First-principles data

1. Ba2EuBiO6 [R-3, No. 148]: r2SCAN+rVV10 calculated minimum direct band gap 0.42 eV
2. LiPt2S3 [P63mc, No. 186]: r2SCAN+rVV10 calculated minimum direct band gap 1.51 eV
3. TlAgS [Pnma, No. 62]: GGA-PBE calculated minimum direct band gap 0.21 eV
4. Ca2Ni3F15 [R3]: r2SCAN+U calculated minimum direct band gap 1.83 eV
5. KLiHfSe3 [Cmcm, No. 63]: HSE calculated minimum direct band gap 2.00 eV
6. AgAuS [I41/amd, No. 141]: HSE calculated minimum direct band gap 2.70 eV
7. KNi2NbO6 [P312, No. 149]: HSE calculated minimum direct band gap 2.82 eV
8. K5AlSe4 [P-42m, No. 111]: HSE calculated minimum direct band gap 2.59 eV, calculated density 2.70 g cm⁻³
9. NiAs-type BeSe: HSE calculated minimum direct band gap 3.27 eV; vs experimental value: BeSe (zincblende, F-43m): smallest direct gap 5.5 eV (direct gap at zone centre)
10. Li3CuS2 [R-3c, No. 167]: HSE calculated minimum direct band gap 3.90 eV
11. LuCuZn3Te5 [P3m1, No. 156]: HSE calculated minimum direct band gap 1.92 eV
12. SrMgZn4P4 [C2/m]: HSE calculated minimum direct band gap 1.52 eV